DFT results

Calculations on cubic Sr2GaGeO6 in Fm-3m with r2SCAN+rVV10 yield a V/N of 11 Å3/atom.
Calculations on hexagonal Hf6ZnAs2 in P-62m with r2SCAN yield a V/N of 19 Å3/atom.